{"formula": "ZnCuHf", "sg": "#187", "xc": "r2SCAN+SOC", "unit cell volume (Z = 1) [Å³]": 47.05}
{"formula": "L21 AlPd2Sc", "xc": "DFT (PBEsol)", "cell volume V [Å³]": 250.5, "number of atoms in the cell": 16, "volume per atom [Å³]": 15.65}
{"formula": "CdInGaO4", "sg": "R3m", "xc": "DFT (PBEsol)", "volume of the conventional unit cell (hexagonal axes) [Å³]": 267.2, "number of atoms in the cell": 21, "volume per atom [Å³]": 12.72}
{"formula": "Mg5SSeTe3", "sg": "R3m", "xc": "DFT (LDA)", "volume of the conventional unit cell (hexagonal axes) [Å³]": 878.6, "number of atoms in the cell": 30}
{"formula": "SrUO4", "sg": "R-3m", "xc": "N12", "cell volume V (hexagonal axes) [Å³]": 243.0, "number of formula units Z": 3}
{"formula": "KCN", "sg": "Cmc21", "xc": "DFT (r2SCAN)", "conventional cell volume [Å³]": 196.6, "number of atoms in the cell": 12}
{"formula": "Cr3MnY4O14", "sg": "#166", "xc": "r2SCAN+U", "conventional cell volume (hexagonal axes) [Å³]": 735.9, "number of formula units Z": 3}
{"formula": "MoS3", "sg": "Imma", "xc": "vdW-DF-C09", "conventional cell volume [Å³]": 296.6, "number of atoms in the cell": 16}
{"formula": "W7YS16", "sg": "#160", "xc": "HSE06+D3", "cell volume V (hexagonal axes) [Å³]": 1257, "number of atoms in the cell": 72}
{"formula": "GaAu2LaO4", "sg": "#12", "xc": "DFT (PBEsol)", "conventional cell volume (16 atoms) [Å³]": 246.5}
{"formula": "C30H24N4", "sg": "P-1", "xc": "r2SCAN+rVV10", "volume of the conventional unit cell (Z = 1) [Å³]": 548.1}
{"formula": "Ga2Ni4ZrY", "sg": "#187", "xc": "DFT (r2SCAN)", "unit cell volume (Z = 1) [Å³]": 122.0, "volume per atom [Å³]": 15.25}